Calculated properties

## HfIrCuIn intermetallic (F-43m, cubic)
HSE12s+SOC results
unit cell volume (16 atoms): 267.9 Å³

## V11Pt intermetallic (Immm, orthorhombic)
r2SCAN meta-GGA results
cell volume (Z = 2): 319.2 Å³

## GeSnC2 (P-4m2, tetragonal)
PET-MAD-S 1.6+D3(BJ) (machine-learned potential) results
cell volume V: 55.23 Å³
number of formula units Z: 1

## Mo2IrRu5Al4 intermetallic (I4/mmm, tetragonal)
PET-OMAD-S (machine-learned potential) results
volume of the unit cell (Z = 2): 325.7 Å³

## CuGaGeS4 (I-4, tetragonal)
r2SCAN meta-GGA results
volume of the unit cell (Z = 2): 282.1 Å³

## TaPd6Sn intermetallic (P4/mmm, tetragonal)
r2SCAN meta-GGA results
volume of the conventional unit cell: 125.1 Å³
number of formula units Z: 1

## W3Si4 (I4/mmm)
DFT (PBEsol) results
unit cell volume: 191.4 Å³
number of formula units Z: 2

## Mn3Cu5 intermetallic (P2/m, monoclinic)
DFT (PBEsol) results
volume of the unit cell (Z = 1): 94.18 Å³
volume per atom: 11.77 Å³

## Ba7Se2Cl10 (C2/m)
DFT (PBE) results
unit cell volume (Z = 2): 1388 Å³
volume per atom: 36.53 Å³

## NaAlSi2N4 (Pc, monoclinic)
r2SCAN meta-GGA results
unit cell volume: 167.2 Å³
number of formula units Z: 2

## HfSc3Ge4Sb4 (I4mm, tetragonal)
DFT (PBEsol) results
cell volume: 495.7 Å³
number of formula units Z: 2

## AgTeO3 (P21/m, monoclinic)
r2SCAN meta-GGA results
unit cell volume (20 atoms): 275.4 Å³
volume per atom: 13.77 Å³

## SrSc4Si5O17 (P21/m, monoclinic)
r2SCAN0 results
unit cell volume (54 atoms): 630.7 Å³

## α-WC
r2SCAN meta-GGA results
unit cell volume (Z = 1): 20.93 Å³

## Ba2TbNbO6 (barium terbium niobium oxide) (I4/m, tetragonal)
r2SCAN meta-GGA results
unit cell volume: 304.2 Å³
number of formula units Z: 2

## NaLiBi2O6 (R3)
DFT (PBEsol) results
cell volume V (hexagonal axes): 378.2 Å³
number of formula units Z: 3

## Ca2Co2SiO7 (P-421m)
PBE+U results
unit cell volume: 317.0 Å³
number of atoms in the cell: 24

## HfCu2 intermetallic (I4/mmm, tetragonal)
WC results
cell volume (Z = 2): 86.90 Å³
volume per atom: 14.48 Å³

## ZrNiGa intermetallic (P-62m, hexagonal)
SevenNet-l3i5 (machine-learned potential) results
unit cell volume: 143.2 Å³
number of formula units Z: 3

## HfWO5 (hafnium tungsten oxide) (Pc, monoclinic)
DFT (PBE) results
conventional cell volume (Z = 2): 198.8 Å³

## HfGaTl2 (Fmmm)
r2SCAN meta-GGA results
conventional cell volume (Z = 4): 345.1 Å³

## half-Heusler LiAlSi
DFT (PBEsol) results
unit cell volume: 206.8 Å³
number of atoms in the cell: 12
volume per atom: 17.23 Å³

## In4Sb3As (Cm, monoclinic)
MACE-MPA-0+D3(BJ) (machine-learned potential) results
unit cell volume: 531.2 Å³
number of atoms in the cell: 16

## Pb2GaNbO6 (lead gallium niobium oxide) (Amm2, orthorhombic)
DFT (PBEsol) results
unit-cell volume (Z = 2): 253.2 Å³

## NbWRuC3 (niobium tungsten ruthenium carbide) (Amm2, orthorhombic)
HSE06 hybrid DFT results
cell volume (Z = 2): 123.5 Å³

## NbW2MoSe8 (Imm2)
PBE+D3(BJ) results
unit cell volume: 481.1 Å³
number of atoms in the cell: 24

## LaTiVN4 (P21/c)
r2SCAN meta-GGA results
cell volume (28 atoms): 397.9 Å³

## Zr3WRu2Si3 (Amm2)
PW91 results
conventional cell volume: 293.9 Å³
number of atoms in the cell: 18

## TaGe2 (tantalum germanide) (P4/nmm, tetragonal)
WC results
volume of the conventional unit cell: 100.3 Å³
number of formula units Z: 2

## Be2BiI (beryllium bismuth iodide) (P3m1, trigonal)
r2SCAN+D3(BJ) results
unit cell volume (4 atoms): 107.6 Å³

## MgGdGa (P-62m)
DFT (PBEsol) results
cell volume V (9 atoms): 201.1 Å³
volume per atom: 22.35 Å³

## TiRhGa intermetallic (P-62m, hexagonal)
r2SCAN meta-GGA results
cell volume V: 133.2 Å³
number of formula units Z: 3